## rhombohedral FeCuBi2O6 in R3
r2SCANh results
largest site-resolved magnetic moment: 3.77 μ_B
saturation magnetic polarisation J_s: 0.29 T
energy advantage of parallel spin alignment over the best alternative arrangement: 118 meV per magnetic atom

## trigonal TiMn2Sr6Ge3O18 in P-3m1
r2SCAN meta-GGA results
largest site-resolved magnetic moment: 2.42 μ_B
saturation magnetic polarisation J_s: 0.00 T
energy advantage of parallel spin alignment over the best alternative arrangement: -18 meV per magnetic atom

## tetragonal ZnNi4La2Si3 in P4mm
r2SCAN meta-GGA results
remark: the magnetic order is undecided
largest site-resolved magnetic moment: 0.37 μ_B
saturation magnetic polarisation J_s: 0.06 T
magnitude of the spin polarization at the Fermi level: 14 %
energy advantage of parallel spin alignment over the best alternative arrangement: 0.2 meV per magnetic atom

## monoclinic Fe22Zn7O40 in Cm
r2SCAN+U results
largest site-resolved magnetic moment: 3.99 μ_B
saturation magnetic polarisation J_s: 0.00 T
energy advantage of parallel spin alignment over the best alternative arrangement: -81 meV per magnetic atom

## hexagonal VCrMnS3 in P6322
r2SCAN+rVV10 results
largest site-resolved magnetic moment: 4.21 μ_B
saturation magnetic polarisation J_s: 0.12 T
energy advantage of parallel spin alignment over the best alternative arrangement: -201 meV per magnetic atom

## TiVO4 in Pma2
HSE06 hybrid DFT results
remark: the magnetic order is undecided
largest site-resolved magnetic moment: 0.76 μ_B
saturation magnetic polarisation J_s: 0.17 T
energy advantage of parallel spin alignment over the best alternative arrangement: 0.0 meV per magnetic atom

## cubic Ni3Ca2 in P4332
r2SCAN meta-GGA results
largest site-resolved magnetic moment: 0.36 μ_B
saturation magnetic polarisation J_s: 0.09 T
magnitude of the spin polarization at the Fermi level: 52 %
energy advantage of parallel spin alignment over the best alternative arrangement: 10 meV per magnetic atom

## orthorhombic CdCuZr in Cmcm
r2SCAN meta-GGA results
remark: the magnetic order is undecided
largest site-resolved magnetic moment: 0.28 μ_B
saturation magnetic polarisation J_s: 0.00 T
magnitude of the spin polarization at the Fermi level: 0.00 %
energy advantage of parallel spin alignment over the best alternative arrangement: -1 meV per magnetic atom